First-principles data

Q: What does DFT (LDA) give for WC (Fm-3m)?
A: The cell volume is 81.25 Å³ and the number of formula units Z is 4.

Q: What does DFT-PBEsol give for NiTi (P21/m)?
A: The unit cell volume is 52.96 Å³ and the number of atoms in the cell is 4.

Task: estimate the PET-OMat-S (machine-learned potential) result for SrNi2ZnF8 (Cmmm).
Answer: unit cell volume 326.1 Å³ and number of atoms in the cell 24

Q: What does DFT (LDA) give for ZrNbFe2P2 (Pmn21)?
A: The volume of the unit cell (Z = 2) is 153.9 Å³.

Task: estimate the DFT (r2SCAN) result for KTcO(AsO4) (Pna21).
Answer: volume of the unit cell 953.0 Å³ and number of atoms in the cell 64

Q: What does HSE06+D3 give for Zn2C8O8N12H20BrCl3 (P1)?
A: The unit cell volume (54 atoms) is 560.5 Å³.

Task: estimate the AM05 result for Ba4Co2Ag2CN (I4/mmm).
Answer: unit-cell volume 470.3 Å³ and number of atoms in the cell 20

Q: What does DFT-PBEsol give for Ta2O5 (Cmmm)?
A: The unit cell volume (Z = 2) is 193.2 Å³.

Q: What does rev-vdW-DF2 give for MnPd2O6 (P-31m)?
A: The unit cell volume (9 atoms) is 100.9 Å³.

Q: What does r2SCAN+rVV10 give for CsKCd2Cl6 (Fm-3m)?
A: The cell volume V is 1118 Å³ and the number of formula units Z is 4.

Task: estimate the DFT-PBEsol result for Cs2NaYCl6 (Fm-3m).
Answer: unit cell volume (Z = 4) 1204 Å³

Task: estimate the rev-vdW-DF2 result for GeOF2 (C2/c).
Answer: volume of the unit cell 173.6 Å³ and number of formula units Z 4